With r2SCAN+rVV10, we obtain for HgCdRe2O8 in C2/m a mean electron mass of 3.20 m_e.
With r²SCAN, we obtain for AgCd3Hf3F20 in P6_3/m, no. 176 a mean electron mass of 1.10 m_e.
With r²SCAN, we obtain for ordered Sr0.2Ca0.8S in C2/m, no. 12 a mean electron mass of 0.43 m_e.
Calculations on VCoNiSi3 in R3m, no. 160 with GGA-PBEsol (remark: doubtful) yield a mean electron mass of 3.25 m_e.
Calculations on tantalum(V) fluoride in P4/n, no. 85 (at the lattice parameters of VF5) with optB88-vdW yield a mean electron mass of 3.47 m_e.
Calculations on Cs2YbBr2F2 in I4/mmm, no. 139 with r2SCAN+rVV10 yield a mean electron mass of 0.37 m_e.
With r2SCAN+rVV10, we obtain for AcIClF in R3m a mean electron mass of 0.75 m_e.
With HSEsol, we obtain for In2Ga5Sb4As3 in Cm a mean electron mass of 0.04 m_e.
With r2SCAN+rVV10, we obtain for C20H17N3 in P2_1, no. 4 a mean electron mass of 6.40 m_e.
With GGA-PBEsol, we obtain for SrCaLu4O8 in Amm2, no. 38 a mean electron mass of 0.66 m_e.
With MVS, we obtain for Rb2InBr4Cl in I4mm, no. 107 a mean electron mass of 0.60 m_e.
With WC, we obtain for Au2ZnSiS4 in I-42m, no. 121 (remark: doubtful: the gap is so narrow that the bands may be inverted) a mean electron mass of 0.07 m_e.